Simulation summary

crystal & space group & theory & result \\
\hline
Ni3AlO6 & P-3m1, #164 & HSE06 hybrid DFT & magnitude of the largest Ni magnetic moment within atomic spheres 1.70 Bohr magnetons; magnitude of the largest O magnetic moment within atomic spheres 0.24 Bohr magnetons \\
Mn2F7 & C2/c, #15 & HSE06 hybrid DFT & magnitude of the largest Mn magnetic moment within atomic spheres 2.85 Bohr magnetons \\
Li2FeGeO4 & Pmn21 & HSE06 hybrid DFT & magnitude of the largest Fe magnetic moment within atomic spheres 3.33 Bohr magnetons \\
Cu2MoBr6 & C2/m, #12 & HSE06 hybrid DFT & magnitude of the largest Mo magnetic moment within atomic spheres 2.25 Bohr magnetons; magnitude of the largest Cu magnetic moment within atomic spheres 0.54 Bohr magnetons \\
Cs2TaBr5Cl & I4mm, #107 & HSE06 hybrid DFT & magnitude of the largest Ta magnetic moment within atomic spheres 0.54 Bohr magnetons \\
TlPbVCl6 & P312, #149 & HSE06 hybrid DFT & magnitude of the largest V magnetic moment within atomic spheres 1.76 Bohr magnetons \\
BaAgPdF6 & P1, #1 & HSE06 hybrid DFT & magnitude of the largest Pd magnetic moment within atomic spheres 0.61 Bohr magnetons; magnitude of the largest F magnetic moment within atomic spheres 0.12 Bohr magnetons \\
Mn2(TeO3)Br2 & P21/m, #11 & HSE06 hybrid DFT & magnitude of the largest Mn magnetic moment within atomic spheres 4.22 Bohr magnetons \\
trirutile CrTa2O6 & P42/mnm, #136 & HSE06 hybrid DFT & magnitude of the largest Cr magnetic moment within atomic spheres 2.87 Bohr magnetons; magnitude of the largest Ta magnetic moment within atomic spheres 0.13 Bohr magnetons \\
ordered TiI1.5Cl1.5 & Pm, #6 & HSE06 hybrid DFT & magnitude of the largest Ti magnetic moment within atomic spheres 0.76 Bohr magnetons \\
MgVF5 & P21/c, #14 & HSE06 hybrid DFT & magnitude of the largest V magnetic moment within atomic spheres 1.50 Bohr magnetons \\
Tl5CoCl8 & I-4m2, #119 & HSE06 hybrid DFT & magnitude of the largest Co magnetic moment within atomic spheres 2.91 Bohr magnetons; magnitude of the largest Cl magnetic moment within atomic spheres 0.15 Bohr magnetons \\
KBaFe2Br8 & P1, #1 & HSE06 hybrid DFT & magnitude of the largest Fe magnetic moment within atomic spheres 3.92 Bohr magnetons; magnitude of the largest Br magnetic moment within atomic spheres 0.14 Bohr magnetons \\
K3Mn2O8 & C2/m & HSE06 hybrid DFT & magnitude of the largest Mn magnetic moment within atomic spheres 0.51 Bohr magnetons \\
BaMgCrF7 & P21/c & HSE06 hybrid DFT & magnitude of the largest Cr magnetic moment within atomic spheres 2.40 Bohr magnetons \\
CrP2O6 & C2/c, #15 & HSE06 hybrid DFT & magnitude of the largest Cr magnetic moment within atomic spheres 3.07 Bohr magnetons \\